According to GGA-PBEsol, BiCuOTe in P4/nmm, #129 has a conventional cell volume (8 atoms) of 152.3 Å³ and a volume per atom of 19.04 Å³.

At the r²SCAN level, La2ScAlO6 in R-3, #148 shows a volume of the conventional unit cell (hexagonal axes, Z = 3) of 361.8 Å³ and a volume per atom of 12.06 Å³.

At the r²SCAN level, rock-salt ThN in Fm-3m, #225 shows a unit-cell volume (8 atoms) of 138.1 Å³ and a volume per atom of 17.27 Å³.

At the HSE06+D3 level, CF4 phase II shows a cell volume V of 264.3 Å³ and a number of formula units Z of 4.

At the r²SCAN level, BaRhCoP2 in I-4m2, #119 shows a unit cell volume (10 atoms) of 187.8 Å³.

According to GGA-PBE, antifluorite Li2S in Fm-3m has a cell volume V (12 atoms) of 185.7 Å³.

At the GGA-PBE level, TiMnP in P-62m, #189 shows a cell volume (9 atoms) of 113.0 Å³.

At the r2SCAN+rVV10 level, BeS2O7 in P-42_1m, #113 shows a unit cell volume (Z = 2) of 232.8 Å³.

At the BLYP level, InGaZnO4 in R3m, #160 shows a conventional cell volume (hexagonal axes) of 265.4 Å³ and a number of atoms in the cell of 21.

According to r²SCAN, CeOF2 in Pnma has a unit-cell volume of 217.0 Å³, a number of formula units Z of 4 and a volume per atom of 13.56 Å³.

At the PET-OMat-S (machine-learned potential) level, Ca3Mg in Pm-3m, #221 shows a cell volume of 144.8 Å³, a number of atoms in the cell of 4 and a volume per atom of 36.20 Å³.

At the PET-OMat-S (machine-learned potential) level, ZrIrSb in P-42m shows a unit cell volume of 263.5 Å³ and a number of formula units Z of 4.